Computed values

Crystal; Space group; Method; Result
trigonal CdBe2As2; #164; hybrid DFT (HSE06); "conventional cell volume 83.90 Å³; number of atoms in the cell 5; volume per atom 16.78 Å³"
trigonal Pd2TlSe3; #164; DFT (r2SCAN); conventional cell volume (Z = 2) 283.6 Å³
α-cristobalite SiO2; #92; r2SCAN+D4; conventional cell volume (12 atoms) 164.3 Å³
monoclinic Ga5InN6; #8; DFT (r2SCAN); conventional cell volume (Z = 2) 289.9 Å³
Cs4Ni3PdO8; Amm2; DFT (r2SCAN); conventional cell volume (32 atoms) 718.1 Å³
orthorhombic TaScO4; #65; MACE-MPA-0 (machine-learned potential); "conventional cell volume 146.0 Å³; number of formula units Z 2"
trigonal Mo3ScC4; #164; DFT-PBE; "conventional cell volume 85.68 Å³; number of atoms in the cell 8"
trigonal Nb2TaN3; #164; DFT-PBE; "conventional cell volume 64.49 Å³; number of formula units Z 1; volume per atom 10.75 Å³"
tetragonal CuCl; #141; DFT-PBE; "conventional cell volume 374.1 Å³; number of formula units Z 8; volume per atom 23.38 Å³"
monoclinic NbTi2O5N; #14; DFT (r2SCAN); "conventional cell volume 361.8 Å³; number of atoms in the cell 36"
Cd3Hg3Se2Te3S; Cm; PET-OMAD-S (machine-learned potential); "conventional cell volume 736.8 Å³; number of atoms in the cell 24"
orthorhombic AlGa5P4Sb2; #25; DFT-PBEsol; "conventional cell volume 272.5 Å³; number of atoms in the cell 12"
orthorhombic InBiS2Te; #44; DFT-PBEsol; "conventional cell volume 659.9 Å³; number of atoms in the cell 20"
orthorhombic Ir3MoTi2Hf2; #22; DFT-PBEsol; "conventional cell volume 507.7 Å³; number of atoms in the cell 32; volume per atom 15.86 Å³"
rhombohedral GaIn4N5; #160; DFT-PBEsol; "conventional cell volume (hexagonal axes) 440.6 Å³; number of formula units Z 3"
rhombohedral CrB2; #166; DFT (r2SCAN); "conventional cell volume (hexagonal axes) 139.5 Å³; number of atoms in the cell 18; volume per atom 7.750 Å³"
tetragonal InAgY4; #123; MACE-MPA-0 (machine-learned potential); conventional cell volume (6 atoms) 169.8 Å³
monoclinic InCd3Ir2Sr4; #8; HSE12s; "conventional cell volume (Z = 2) 582.0 Å³; volume per atom 29.10 Å³"
monoclinic Be16Mg7N15; #12; DFT (r2SCAN); "conventional cell volume 1155 Å³; number of atoms in the cell 152"
ThPa2Te3; Cmcm; vdW-DF-cx; conventional cell volume (Z = 4) 653.3 Å³
rhombohedral SrBaPBr; #160; DFT-PBEsol; "conventional cell volume (hexagonal axes) 401.6 Å³; number of formula units Z 3; volume per atom 33.46 Å³"
L12 YAl3; Pm-3m; DFT (LDA); "conventional cell volume 73.55 Å³; number of atoms in the cell 4"
monoclinic MgRb2Br4; #11; r2SCAN+rVV10; conventional cell volume (14 atoms) 496.4 Å³
half-Heusler RuZrSb; -; r2SCAN+rVV10; "conventional cell volume 249.5 Å³; number of atoms in the cell 12; volume per atom 20.79 Å³"